Calculated properties

formula  space group  method  result
beta-Hg3K2Ge2S8  -  r2SCAN+rVV10  net moment 0.0 μB/atom
W3Ca2O8  Cm, #8  r2SCAN+U  strongest infrared line 427 cm-1; strongest infrared line's intensity 1703 km/mol; total infrared intensity 12142 km/mol; highest polar longitudinal frequency 777 cm-1